crystal & space group & functional & result \\
\hline
Na$_4$AlGe & P-3m1 & r²SCAN & cell volume 407.8 Å³; number of formula units Z 2 \\
LiMgTlF$_4$ & I4mm & PBEsol & cell volume (Z = 2) 213.8 Å³ \\
Mo$_4$C & P2$_1$/c & r²SCAN & cell volume 1099 Å³; number of formula units Z 16; volume per atom 13.74 Å³ \\
InGaZnO4 & R3m & PET-OMAD-S+D3(BJ) (machine-learned potential) & cell volume (hexagonal axes) 241.8 Å³; number of atoms in the cell 21 \\